First-principles data

EuGa (space group C2/m), (001) surface, 5.2 Å film by DFT (PBEsol) => electron work function 2.7 eV
Ti$_8$Al$_7$LiN$_{16}$(132) slab (space group P$\bar{1}$) by r2SCAN meta-GGA => electron work function 2.8 eV
Sc2RuAg3 (space group P4/mmm), (100) surface, ending in half a plane of Sc2Ag over RuAg2 by r2SCAN meta-GGA => electron work function 3.2 eV
Al$_6$Ga$_3$Co$_2$Sr(11$\bar{2}$0) slab (space group P6/mmm), no spin by r2SCAN meta-GGA => electron work function 4.1 eV
Ag$_3$Te(100) slab (space group I4/mmm), 6.4 Å film by r2SCAN meta-GGA => electron work function 4.6 eV
Pd$_6$Mg$_2$P(121) slab (space group Immm) by r2SCAN meta-GGA => electron work function 4.4 eV
MoNb$_4$Ti$_2$Hf(10$\bar{2}$) slab (space group C2/m) by r2SCAN meta-GGA => electron work function 4.5 eV
Zr$_6$CO(10$\bar{1}$1) slab (space group P$\bar{3}$1c), Zr termination above O by r2SCAN meta-GGA => electron work function 3.3 eV
ScRh6P4 (space group P-6), (0001) surface, ending in Rh3P3 over ScRh3P by r2SCAN meta-GGA => electron work function 5.1 eV
GaZnPdRh(110) slab (space group P4mm), 10.7 Å film by r²SCAN+rVV10 => electron work function 4.9 eV
IrSn2 (space group Fm-3m), (110) surface, ending in half a plane of IrSn2 over IrSn2 by r2SCAN meta-GGA => electron work function 4.5 eV
SrPt2Ge2 (space group P4/nmm), (001) surface, ending in half a plane of Sr over Pt by r2SCAN meta-GGA => electron work function 2.1 eV
Co$_2$La$_3$B$_2$N$_3$(110) slab (space group I4/mmm), half a plane of Co termination above La$_3$B$_2$N$_3$ by r2SCAN meta-GGA => electron work function 2.4 eV
Sc4Pd2CuGa (space group R-3m), (10-11) surface, ending in half a plane of Cu over Sc by r2SCAN meta-GGA => electron work function 3.3 eV
LaPtGe2 (space group Cmcm), (001) surface, 11.0 Å film by HISS => electron work function 4.0 eV
OsSi (space group Pm-3m), (100) surface by r2SCAN meta-GGA => electron work function 4.6 eV